hexagonal CrSb(10-11)/tetragonal Ca₄As₂O(001) junction | r²SCAN+rVV10 | smallest cross-interface atomic separation 2.57 Å | interface dipole 0.458 eV
InTeS2 (R-3m) | r²SCAN+rVV10 | DOS at EF with SOC 0.35 per eV per atom
Ag4MnTe4 (I-42m) | r²SCAN+rVV10 | bulk modulus 45 GPa
monoclinic BaPd(PO₄)₂ (#12), point defect v_O, 4i Wyckoff site with reduced coordinates (0.32, 0, 0.88) | r²SCAN with HSE06 band edges (remark: further charges may be stable) | no-phonon line energy for electron trapping by the defect in charge state +2 1.60 eV